Calculated properties

r²SCAN predicts that Sc2PdGe2 (No. 127) has a stiffness matrix element C11 of 178 GPa, a stiffness matrix element C12 of 83.1 GPa, a stiffness matrix element C13 of 81.5 GPa, a stiffness matrix element C33 of 178 GPa, a stiffness matrix element C44 of 77.7 GPa and a stiffness matrix element C66 of 72.6 GPa.